DFT results

crystal, space group, method, result
monoclinic Na3FeO3, "Cc, No. 9", r²SCAN+U shifted to the HSE06 gap, refractive index at 589 nm (at 10° from c) 1.76; refractive index at 589 nm (nearly perpendicular to the bc plane) 1.78; refractive index at 589 nm (along b) 1.79
rhombohedral Tl3Pu3HfS8, "R-3m, No. 166", r²SCAN+rVV10 shifted to the HSE06 gap, refractive index at 589 nm (across c) 3.26; refractive index at 589 nm (along c) 2.62
rhombohedral Tl2PuTa3O12, "R-3m, No. 166", r²SCAN shifted to the HSE06 gap, refractive index at 589 nm (across c) 2.38; refractive index at 589 nm (along c) 2.43
orthorhombic ZrI2Cl, "Amm2, No. 38", r²SCAN+rVV10 shifted to the HSE06 gap, refractive index at 589 nm (along a) 0.76; refractive index at 589 nm (along b) 2.19; refractive index at 589 nm (along c) 2.28